{"formula": "film of orthorhombic IrGe(001) on cubic BN(100)", "xc": "r²SCAN+rVV10", "shortest distance across [Å]": 1.89, "interface dipole [eV]": 0.288}
{"formula": "film of cubic TmAu(110) on orthorhombic ZnGeN2(010)", "xc": "r²SCAN+rVV10", "shortest distance across [Å]": 2.14, "interface dipole [eV]": -1.69}